First-principles data

AlSb3Se6 [No. 11] | r2SCAN+rVV10 | cell volume (20 atoms) 555.6 Å³ | volume per atom 27.78 Å³
CaAl2S4 [P-42m] | DFT-PBEsol | cell volume 171.2 Å³ | number of atoms in the cell 7
CuInLa2 [No. 225] | BEEF-vdW | cell volume (16 atoms) 463.6 Å³
PdS2Cl6 [P-1] | r2SCAN+rVV10 | cell volume 223.7 Å³ | number of atoms in the cell 9
C6H4BBrO2 [No. 15] | rVV10 | cell volume (Z = 4) 647.7 Å³
SnAlSrH [No. 156] | DFT (LDA) | cell volume 83.47 Å³ | number of atoms in the cell 4 | volume per atom 20.87 Å³
Nd2SiI2 [R-3m] | HSE06+D3 | cell volume (hexagonal axes) 497.4 Å³ | number of atoms in the cell 15
CdRb3AsBr2 [No. 160] | DFT-r2SCAN | cell volume (hexagonal axes) 773.0 Å³ | number of atoms in the cell 21
In4PN3 [P-43m] | PET-OMAD-S (machine-learned potential) | cell volume (Z = 1) 141.6 Å³ | volume per atom 17.70 Å³
InB3P4 [No. 215] | BLYP | cell volume 128.5 Å³ | number of atoms in the cell 8 | volume per atom 16.06 Å³
CSn3 [P3m1] | DFT-r2SCAN | cell volume 281.4 Å³ | number of formula units Z 3
AlWN2 [No. 156] | r2SCAN+SOC | cell volume 44.25 Å³ | number of formula units Z 1
Ru2LiNaO6 [No. 5] | MACE-MPA-0 (machine-learned potential) (remark: doubtful: it relaxed to a cell whose proportions differ from the given one's by over 8%) | cell volume 258.2 Å³ | number of formula units Z 2 | volume per atom 12.91 Å³
YLiO2 [No. 129] | HSE06+D3 | cell volume 96.82 Å³ | number of atoms in the cell 8
Hf2ZrTiN4 [C2/m] | MACE-MPA-0 (machine-learned potential) | cell volume 182.0 Å³ | number of formula units Z 2 | volume per atom 11.38 Å³
ZrGe2O6 [No. 21] | DFT-PBEsol | cell volume (18 atoms) 348.3 Å³ | volume per atom 19.35 Å³
AlGa2PSb2 [No. 156] | DFT-PBE | cell volume (Z = 1) 162.0 Å³ | volume per atom 27.00 Å³
MgGeTe2 [P4/mmm] | DFT-PBEsol | cell volume 102.8 Å³ | number of atoms in the cell 4
ZnPbS2 [No. 156] | PET-MAD-S 1.6 (machine-learned potential) | cell volume 105.1 Å³ | number of atoms in the cell 4
face-centered cubic metallic silver | SevenNet-0 (machine-learned potential) | cell volume 72.37 Å³ | number of atoms in the cell 4
thallous selenite [No. 12] | r2SCAN+rVV10 | cell volume 486.0 Å³ | number of formula units Z 4
AlLu [No. 221] | DFT-r2SCAN | cell volume 42.60 Å³ | number of formula units Z 1
GaAlPAs [No. 26] | MACE-MPA-0 (machine-learned potential) | cell volume 178.2 Å³ | number of formula units Z 2
antifluorite Mg2Sn [Fm-3m] | DFT-r2SCAN | cell volume 308.9 Å³ | number of atoms in the cell 12